compound & space group & theory & result \\
\hline
BaCu$_4$F$_{12}$ & Im$\bar{3}$m, #229 & r2SCAN & unit cell volume 468.9 Å³; number of atoms in the cell 34; volume per atom 13.79 Å³ \\
CaRuIn5 & P4/mmm & r2SCAN & unit-cell volume 163.1 Å³; number of atoms in the cell 7 \\
HfWC & Pnma, #62 & MACE-MPA-0 (machine-learned potential) & cell volume (Z = 4) 166.7 Å³ \\
MgSn$_3$ & Pm$\bar{3}$m, #221 & HSE06 & volume of the unit cell 101.5 Å³; number of formula units Z 1 \\
WMo$_2$Si$_6$ & C222, #21 & PET-MAD-S 1.6 (machine-learned potential) & unit cell volume 238.7 Å³; number of atoms in the cell 18; volume per atom 13.26 Å³ \\
Cu$_2$HgSiS$_2$Te$_2$ & Fmm2, #42 & PET-OMAD-S (machine-learned potential) & unit cell volume (Z = 4) 734.3 Å³ \\
Cd$_2$LaNi & Cmcm, #63 & SevenNet-l3i5 (machine-learned potential) & conventional cell volume 358.7 Å³; number of atoms in the cell 16; volume per atom 22.42 Å³ \\
BaMgZnGa2 & F222 & OFR2 & cell volume V (Z = 4) 456.8 Å³ \\
Al$_6$NP$_4$As & P3m1, #156 & PBEsol & unit cell volume 228.7 Å³; number of formula units Z 1 \\
TaTiCo$_4$Mo$_2$ & P$\bar{4}$m2, #115 & r2SCAN & unit cell volume (8 atoms) 103.8 Å³ \\
PbZnH$_4$ & P4/mmm, #123 & PBE & volume of the unit cell 67.01 Å³; number of formula units Z 1 \\
CaNi$_2$Si$_2$ & I4/mmm, #139 & vdW-DF-cx & unit cell volume 150.1 Å³; number of atoms in the cell 10 \\
Cu$_2$GaAlSe$_4$ & I$\bar{4}$, #82 & PBEsol & unit cell volume 342.0 Å³; number of formula units Z 2 \\
HfRhSi & Pnma, #62 & r2SCAN & unit cell volume 187.4 Å³; number of atoms in the cell 12 \\
SnPbGe$_3$Si$_3$ & Pm, #6 & LDA & unit cell volume 189.6 Å³; number of formula units Z 1; volume per atom 23.70 Å³ \\
ZrTiSi2 & P21/m & r2SCAN+rVV10 & unit-cell volume (8 atoms) 129.7 Å³ \\
BaB2CrO6 & R-3 & PBE+U & volume of the conventional unit cell (hexagonal axes, Z = 3) 372.6 Å³ \\
Sr$_3$VAsO$_8$ & R3m, #160 & PBEsol & conventional cell volume (hexagonal axes) 537.4 Å³; number of formula units Z 3; volume per atom 13.78 Å³ \\
Pb$_4$SSe$_2$Te & Cccm, #66 & LDA & unit cell volume 905.2 Å³; number of atoms in the cell 32; volume per atom 28.29 Å³ \\
V$_2$Ru$_3$Cu & P4/mmm, #123 & AM05 & cell volume (6 atoms) 77.12 Å³ \\
Ta$_2$Si$_4$O$_{13}$ & P321, #150 & r2SCAN & volume of the conventional unit cell (19 atoms) 308.9 Å³; volume per atom 16.26 Å³ \\
Zr$_3$PtAl$_3$Si$_2$ & P$\bar{6}$2m, #189 & LDA & cell volume V (Z = 1) 148.3 Å³ \\
A15 niobium-three-tin & - & PBEsol & unit cell volume 145.4 Å³; number of atoms in the cell 8 \\
RuRh$_2$Pt & I$\bar{4}$m2, #119 & PBEsol & conventional cell volume (Z = 2) 110.4 Å³; volume per atom 13.81 Å³ \\